DFT results

GaBN2 (P-6m2) / vdW-DF-cx / volume of the unit cell (4 atoms): 47.97 Å³ / volume per atom: 11.99 Å³
CaF2O4Rb2Te (I4/mmm, no. 139) / r2SCAN / volume of the unit cell (20 atoms): 309.4 Å³
Al2CdS4 (P-42m, no. 111) / MACE-MPA-0 (machine-learned potential) / cell volume: 161.9 Å³ / number of formula units Z: 1
GeLiNaSe4Zn (Pc, no. 7) / r2SCAN / unit cell volume: 409.0 Å³ / number of formula units Z: 2
Ge2Se3Sn (Cm, no. 8) / PBEsol / unit cell volume: 284.3 Å³ / number of atoms in the cell: 12
ordered CsRbBa0.5Sr0.5ThO4 (P2, no. 3) / r2SCAN / unit cell volume: 334.9 Å³ / number of atoms in the cell: 16
MnRu3 (P63/mmc, no. 194) / PBEsol / volume of the unit cell (8 atoms): 101.0 Å³
I2NdPuSb (P3m1, no. 156) / r2SCAN+rVV10 / volume of the unit cell (5 atoms): 184.5 Å³
NiAs-type CoSe / r2SCAN / cell volume V: 62.56 Å³ / number of formula units Z: 2
Fe4O8VZn (Imm2, no. 44) / PBE+U / cell volume: 313.6 Å³ / number of atoms in the cell: 28
CaFSbZn (P4/nmm, no. 129) / PBEsol / conventional cell volume (Z = 2): 154.6 Å³
BeBr4Se4Zn5 (P-42m, no. 111) / HSEsol / cell volume (Z = 1): 349.2 Å³
Br6Cs2CuY (Fm-3m, no. 225) / r2SCAN+SOC / conventional cell volume: 1321 Å³ / number of formula units Z: 4 / volume per atom: 33.02 Å³
AsCs2P2 (C2/m, no. 12) / HSE06 / unit cell volume: 764.4 Å³ / number of formula units Z: 4
FeMnNbSn (F-43m, no. 216) / HSE06 / cell volume V: 224.5 Å³ / number of formula units Z: 4
C2Nb3S2 (P-3m1, no. 164) / r2SCAN / cell volume: 103.5 Å³ / number of formula units Z: 1